Computed values

## P6_3mc AlN(10-10) on a Cm InGa3N4(010) [wurtzite (11-20)] substrate
r²SCAN+rVV10 results
ideal work of separation (W_sep): 2.08 J m-2
shortest interatomic distance across the interface: 1.93 Å
interface dipole potential: -0.0458 eV

## Sc5HfN6 in #12
DFT-r2SCAN results
dip position in the reflection spectrum: 750 nm
reflectance R(λ_dip): 1 %

## MgAl2H8 in P-3m1, holes
HSE06 + SOC results
maximum power factor per unit relaxation time (PF/τ) at 300 K: 31 ×10¹⁰ W/(m K² s)
maximum power factor per unit relaxation time (PF/τ) at 600 K: 72 ×10¹⁰ W/(m K² s)
maximum power factor per unit relaxation time (PF/τ) at 900 K: 90 ×10¹⁰ W/(m K² s)

## HfGeTe in #129
DFT-r2SCAN results
electron–phonon mass-enhancement parameter λ: 0.18
share of the total EPC constant due to the three lowest-frequency phonon branches: 14 %
superconducting transition temperature: 0.00 K
superconducting Tc from anisotropic theory: 0.00 K
electronic heat capacity coefficient renormalised by electron-phonon coupling: 1.7 mJ/(K² mol of formula units)
N(EF) for both spins: 0.20 per eV per atom

## Ba8AgGa2 in #12
r²SCAN+rVV10 results
enthalpy of formation: -0.23 eV/atom

## La2FeAgC in #123
DFT-r2SCAN results
real relative permittivity (n² − k²) at 633 nm: 2.1
imaginary permittivity ε″ at 633 nm: 16

## Zn5Al in #123
DFT-r2SCAN results
per-atom electron population of the occupied Zn(3d) states: 10
DOS-weighted average of E − EF over occupied Zn 3d states: -7.92 eV
per-atom electron population of the occupied Al(3p) states: 2.8
DOS-weighted average of E − EF over occupied Al 3p states: -4.52 eV

## antifluorite Ca2Ge
DFT-r2SCAN results
electron effective mass: 0.49 m_0